- NaCaYCdF8 [#119]: DFT-r2SCAN total magnetic moment per atom 0.0 μ_B/atom
- LaMn2B2 [#139]: DFT-r2SCAN total magnetic moment per atom 0.9 μ_B/atom
- La3AlO6 [#36]: DFT-HSE06 total magnetic moment per atom 0.0 μ_B/atom
- GdZnGa [P-6m2]: DFT-r2SCAN total magnetic moment per atom 2.5 μ_B/atom
- zinc bromide (ZnBr2) [#122]: DFT-r2SCAN total magnetic moment per atom 0.0 μ_B/atom
- orthorhombic perovskite potassium calcium fluoride: DFT-r2SCAN total magnetic moment per atom 0.0 μ_B/atom
- potassium auride (KAu) [#139]: rev-vdW-DF2 total magnetic moment per atom 0.0 μ_B/atom
- HgPt2I6 [#12]: r2SCAN+rVV10 total magnetic moment per atom 0.0 μ_B/atom
- K2VSe3 [#36]: DFT-PBE total magnetic moment per atom 0.2 μ_B/atom
- holmium oxyhydroxide (HoO(OH)) [#160]: r2SCAN+rVV10 (remark: 4f moments left out) total magnetic moment per atom 0.0 μ_B/atom
- LiCuPt6O8 [#200]: DFT-r2SCAN (remark: the magnetic order is undecided) total magnetic moment per atom 0.0 μ_B/atom
- MgNi2O4 [#10]: DFT-r2SCAN total magnetic moment per atom 0.0 μ_B/atom
- Pd2HgZn [#139]: DFT-PBE total magnetic moment per atom 0.0 μ_B/atom
- Rb2HfF6 [I4/m]: PBE0 total magnetic moment per atom 0.0 μ_B/atom
- Co2NbMoO8 [#1]: DFT-r2SCAN total magnetic moment per atom 0.0 μ_B/atom
- lanthanum dioxymonocyanamide (La2O2(CN2)) [#12]: DFT-r2SCAN total magnetic moment per atom 0.0 μ_B/atom